DFT results

With r2SCAN+rVV10, we obtain for an orthorhombic BeSiN2 (100)/TiO2 (101) (P42/mnm) junction, coincidence cell 3 a work of separation of 3.19 J/m2, a shortest film–substrate distance of 1.64 Å and an interface dipole potential of 0.346 eV. With DD-PBE0, we obtain for C8H18N4O6 (P21/c) a calculated band gap of 7.54 eV. Calculations on Sc8SnSb5 (I-4) with DFT-r2SCAN yield a stiffness coefficient c11 of 136 GPa, a stiffness coefficient c12 of 47.2 GPa, a stiffness coefficient c13 of 45.8 GPa, a stiffness coefficient c33 of 135 GPa, a stiffness coefficient c44 of 35.2 GPa and a stiffness coefficient c66 of 34.6 GPa. With PET-MAD-S 1.6 (machine-learned potential), we obtain for B4N2PAs (R3m) an elastic constant C44 of 160.6 GPa, a ν_VRH of 0.247, a theoretical Vickers hardness (Hv, empirical model) of 19.38 GPa, a longitudinal sound speed in the polycrystalline material of 9.774 km/s, a speed of sound (shear waves, polycrystal) of 5.666 km/s and an elastic Debye temperature θD of 893.5 K. Calculations on hole transport in isokite (CaMg(PO4)F) with r2SCAN + SOC (remark: The holes are so heavy that they may hop rather than move in bands, which the calculation assumes) yield a Seebeck coefficient at 300 K and a carrier concentration of 1e+18 cm⁻³ of 813 uV/K, a Seebeck coefficient at 300 K and a carrier concentration of 1e+19 cm⁻³ of 615 uV/K, a Seebeck coefficient at 300 K and a carrier concentration of 1e+20 cm⁻³ of 417 uV/K and a Seebeck coefficient at 300 K and a carrier concentration of 1e+21 cm⁻³ of 221 uV/K. Calculations on SrB4S7 (Pmn21) with DFT-r2SCAN yield a vibrational free energy at 50 K of 71 meV/atom, a vibrational free energy at 100 K of 70 meV/atom, a vibrational free energy at 200 K of 61 meV/atom, a vibrational free energy at 298 K of 45 meV/atom, a vibrational free energy at 600 K of -38 meV/atom and a vibrational free energy at 1000 K of -203 meV/atom. Calculations on C12H12Cu2O4S4 (P21/c) with r2SCAN+rVV10 yield an energy separation between the two highest valence bands of 0.00 eV. With DFT-r2SCAN, we obtain for Na2TiSe3 (C2/m) a principal component of the electric field gradient at the titanium site of -0.47 ×10²¹ V/m², an EFG asymmetry parameter η at the Ti site of 0.38, a size of the Ti NMR quadrupolar coupling CQ of 2.80 MHz and a max. NQR freq. (Ti) of 0.591 MHz. With DFT-HSE06, we obtain for the (101) HgCdSe2 surface (I-42d) (outermost layer half a plane of Hg, subsurface Se and Hg, from the bulk band edges) a surface EA of 5.60 eV. Calculations on LiRh2Zn3 (Cmmm) with DFT-r2SCAN yield an optical absorption per unit volume of a small spherical particle in water between 400 and 700 nm of 23 μm²/μm³ and an optical absorption per unit volume of a small spherical particle in water between 700 and 1350 nm of 6.0 μm²/μm³. With DFT-r2SCAN, we obtain for the point defect V_F^{0} in α-PbO2-type magnesium difluoride (F-rich growth conditions) a formation energy before relaxation of 7.30 eV and a change in net magnetic moment of 1 μ_B. With r2SCAN+rVV10, we obtain for In3AlAs4 (P-43m) a high-frequency edge of the phonon DOS of 347 1/cm, a frequency of the uppermost LO branch as q → 0 of 344 1/cm, a phonon band centre of 169 1/cm, a first-moment Debye temperature of 325 K, a largest gap in the vibrational density of states (VDOS) of 86 1/cm and an energy of zero-point lattice vibrations of 31.5 meV/atom.